Simulation summary

crystal; space group; theory; MgTl2ZnF6–MgIn2ZnF6 mixing energy (Fm-3m endmembers as reference) [meV per atom]
MgTlInZnF6; No. 216; DFT (PBEsol); -0.157